First-principles data

Compound & Symmetry & System & Functional & Refractive index at 1550 nm, if that lies below the direct gap with spin-orbit coupling & Birefringence at 1550 nm, if that lies below the direct gap with spin-orbit coupling \\
\hline
TlBi$_3$O$_4$I$_2$ & #38 & gap: HSE06, wavelength: 1550, thickness: 500 & PBE with spin-orbit coupling, by independent particles and with the shift to HSE06's gap, at 1550 nm & 2.70 & 0.243 \\